Calculated properties

Within r²SCAN, Nd₂RhSi₃ (P6/mmm) is found to have a vibrational entropy at 50 K of 18.0 J/(mol K), a vibrational entropy at 100 K of 60.6 J/(mol K), a vibrational entropy at 200 K of 133.2 J/(mol K), a vibrational entropy at 298 K of 184.8 J/(mol K), a vibrational entropy at 600 K of 283.8 J/(mol K) and a vibrational entropy at 1000 K of 359.4 J/(mol K).
Ca₄GeP₄ (P4₂/nmc) was studied in r²SCAN, where its vibrational entropy at 50 K equals 18.0 J/(mol K), its vibrational entropy at 100 K equals 75.6 J/(mol K), its vibrational entropy at 200 K equals 185.4 J/(mol K), its vibrational entropy at 298 K equals 264.6 J/(mol K), its vibrational entropy at 600 K equals 414.9 J/(mol K) and its vibrational entropy at 1000 K equals 527.4 J/(mol K).
Within r²SCAN, ordered Mg₀.₅Zn₀.₅O (R-3m) is found to have a vibrational entropy at 50 K of 1.2 J/(mol K), a vibrational entropy at 100 K of 6.8 J/(mol K), a vibrational entropy at 200 K of 22.4 J/(mol K), a vibrational entropy at 298 K of 36.6 J/(mol K), a vibrational entropy at 600 K of 67.2 J/(mol K) and a vibrational entropy at 1000 K of 91.8 J/(mol K).
FePS (P2₁/c) was studied in r²SCAN, where its vibrational entropy at 50 K equals 0.6 J/(mol K), its vibrational entropy at 100 K equals 6.3 J/(mol K), its vibrational entropy at 200 K equals 28.5 J/(mol K), its vibrational entropy at 298 K equals 49.8 J/(mol K), its vibrational entropy at 600 K equals 96.3 J/(mol K) and its vibrational entropy at 1000 K equals 133.2 J/(mol K).
MgCO3 (P321) was studied in r²SCAN, where its vibrational entropy at 50 K equals 1.5 J/(mol K), its vibrational entropy at 100 K equals 11.5 J/(mol K), its vibrational entropy at 200 K equals 40.5 J/(mol K), its vibrational entropy at 298 K equals 66.5 J/(mol K), its vibrational entropy at 600 K equals 128.5 J/(mol K) and its vibrational entropy at 1000 K equals 184.5 J/(mol K). Measurements on MgCO3 (magnesite, R-3c) find a standard entropy of 65.7 J/(mol K) (298.15 K).
Within r²SCAN, Mn₃Co₈Si₅ (Pm-3m) is found to have a vibrational entropy at 50 K of 8 J/(mol K), a vibrational entropy at 100 K of 64 J/(mol K), a vibrational entropy at 200 K of 219 J/(mol K), a vibrational entropy at 298 K of 349 J/(mol K), a vibrational entropy at 600 K of 606 J/(mol K) and a vibrational entropy at 1000 K of 806 J/(mol K).
Within r²SCAN, La₃SbO₇ (Cmcm) is found to have a vibrational entropy at 50 K of 23 J/(mol K), a vibrational entropy at 100 K of 74 J/(mol K), a vibrational entropy at 200 K of 175 J/(mol K), a vibrational entropy at 298 K of 257 J/(mol K), a vibrational entropy at 600 K of 428 J/(mol K) and a vibrational entropy at 1000 K of 563 J/(mol K).
Within r²SCAN, Cu2ZnSnSe3S (P1) is found to have a vibrational entropy at 50 K of 40.8 J/(mol K), a vibrational entropy at 100 K of 111.2 J/(mol K), a vibrational entropy at 200 K of 220.0 J/(mol K), a vibrational entropy at 298 K of 293.6 J/(mol K), a vibrational entropy at 600 K of 428.8 J/(mol K) and a vibrational entropy at 1000 K of 529.6 J/(mol K).
Na₃HoCl₆ (P2₁/c) was studied in r²SCAN+rVV10, where its vibrational entropy at 50 K equals 57 J/(mol K), its vibrational entropy at 100 K equals 150 J/(mol K), its vibrational entropy at 200 K equals 291 J/(mol K), its vibrational entropy at 298 K equals 383 J/(mol K), its vibrational entropy at 600 K equals 553 J/(mol K) and its vibrational entropy at 1000 K equals 680 J/(mol K).
Within r²SCAN, gamma-ZrH (P4₂/mmc) is found to have a vibrational entropy at 50 K of 3.4 J/(mol K), a vibrational entropy at 100 K of 12.4 J/(mol K), a vibrational entropy at 200 K of 26.6 J/(mol K), a vibrational entropy at 298 K of 36.4 J/(mol K), a vibrational entropy at 600 K of 58.4 J/(mol K) and a vibrational entropy at 1000 K of 79.2 J/(mol K).
B33 TiNi was studied in r²SCAN, where its vibrational entropy at 50 K equals 3.4 J/(mol K), its vibrational entropy at 100 K equals 15.4 J/(mol K), its vibrational entropy at 200 K equals 40.0 J/(mol K), its vibrational entropy at 298 K equals 57.8 J/(mol K), its vibrational entropy at 600 K equals 91.2 J/(mol K) and its vibrational entropy at 1000 K equals 116.4 J/(mol K). Experimentally, TiNi (phase not stated) has a standard entropy of 53.2 J/(mol K) (298 K).
Within r²SCAN, CaInF₅ (C2/c) is found to have a vibrational entropy at 50 K of 21.0 J/(mol K), a vibrational entropy at 100 K of 63.7 J/(mol K), a vibrational entropy at 200 K of 140.0 J/(mol K), a vibrational entropy at 298 K of 196.7 J/(mol K), a vibrational entropy at 600 K of 309.4 J/(mol K) and a vibrational entropy at 1000 K of 396.2 J/(mol K).
Within r²SCAN, Ag2PdIrF8 (P-1) is found to have a vibrational entropy at 50 K of 62 J/(mol K), a vibrational entropy at 100 K of 144 J/(mol K), a vibrational entropy at 200 K of 276 J/(mol K), a vibrational entropy at 298 K of 372 J/(mol K), a vibrational entropy at 600 K of 564 J/(mol K) and a vibrational entropy at 1000 K of 713 J/(mol K).
Within r²SCAN, Pd5InP (P4/mmm) is found to have a vibrational entropy at 50 K of 25.2 J/(mol K), a vibrational entropy at 100 K of 84.7 J/(mol K), a vibrational entropy at 200 K of 180.6 J/(mol K), a vibrational entropy at 298 K of 244.3 J/(mol K), a vibrational entropy at 600 K of 363.3 J/(mol K) and a vibrational entropy at 1000 K of 451.5 J/(mol K).
Within r²SCAN, L10 MnPd (P4/mmm) is found to have a vibrational entropy at 50 K of 4.8 J/(mol K), a vibrational entropy at 100 K of 20.4 J/(mol K), a vibrational entropy at 200 K of 47.6 J/(mol K), a vibrational entropy at 298 K of 65.8 J/(mol K), a vibrational entropy at 600 K of 99.8 J/(mol K) and a vibrational entropy at 1000 K of 125.0 J/(mol K).
Within r²SCAN, ZrCu₂P₂ (P-3m1) is found to have a vibrational entropy at 50 K of 10.5 J/(mol K), a vibrational entropy at 100 K of 42.0 J/(mol K), a vibrational entropy at 200 K of 100.5 J/(mol K), a vibrational entropy at 298 K of 143.5 J/(mol K), a vibrational entropy at 600 K of 226.0 J/(mol K) and a vibrational entropy at 1000 K of 288.5 J/(mol K).